Computed values

1. Nb₂CoNiSi₂ (R-3m): HSE06 unit cell volume (hexagonal axes, 18 atoms) 272.2 Å³
2. LaHf15N8 (Imm2): r2SCAN unit cell volume (48 atoms) 761.3 Å³
3. ZrPtSn (F-43m): r2SCAN unit cell volume (12 atoms) 259.7 Å³
4. MgHfO3 (R3c): LDA unit cell volume (hexagonal axes) 329.7 Å³, number of formula units Z 6